Calculated properties

Within r²SCAN, Cu₃Ca₄Si (#25) is found to have an average vacancy-set energy of 1.14 eV.
Al₂IrSc (#63) was studied in r²SCAN, where its average vacancy-set energy equals 2.08 eV.
W7Re2B4C7 (Pmm2) was studied in r²SCAN, where its average vacancy-set energy equals 3.90 eV.
Within PBEsol, YTiGe (P4/nmm) is found to have an average vacancy-set energy of 2.47 eV.
Within r²SCAN, ScSb₂ (#140) is found to have an average vacancy-set energy of 1.28 eV.
Within r²SCAN, CoFe₃Nb₂ (#194) is found to have an average vacancy-set energy of 2.46 eV.
Within r²SCAN, Ta11Cr4 (P42/mnm) is found to have an average vacancy-set energy of 2.99 eV.
Ru₂MgSc₃ (#123) was studied in PBEsol, where its average vacancy-set energy equals 1.94 eV.
Within r²SCAN, Fe₃MnZr₂ (#194) is found to have an average vacancy-set energy of 3.10 eV.